{"formula": "cubic ordered Ga0.875Al0.125Sb", "sg": "F-43m", "case": "vacant Al site, in the growth that favours it most", "xc": "r2SCAN+rVV10 with HSE06 band edges", "remark": "further charges may be stable", "formation energy ΔE_f with the Fermi level at the center of the bandgap [eV]": 1.65}
{"formula": "skutterudite Co2Ge3S3", "case": "vacant Co site, site 18f at 0.0 0.5 0.76, in the growth that favours it most", "xc": "r2SCAN with HSE06 band edges", "remark": "further charges may be stable", "formation energy ΔE_f with the Fermi level at the center of the bandgap [eV]": 2.04}